Calculated properties

the Boltzmann equation for a metal (r²SCAN, scaled by Ziman's formula, with PBEsol's spin-orbit correction) predicts that Sc2RhIr (P4/mmm) (spin-orbit: if heavy) has a Ziman resistivity ρe-ph at T = 77 K (r²SCAN plus SOC correction, if any) of 0.69 micro-ohm cm.